First-principles data

tetragonal SrPd3Te in I4mm
functional: r²SCAN
ε″ (interband, 0.5 eV): 14
ε″ (interband, 0.75 eV): 17
ε″ (interband, 1 eV): 23
ε″ (interband, 1.25 eV): 24
ε″ (interband, 1.5 eV): 16
ε″ (interband, 2 eV): 14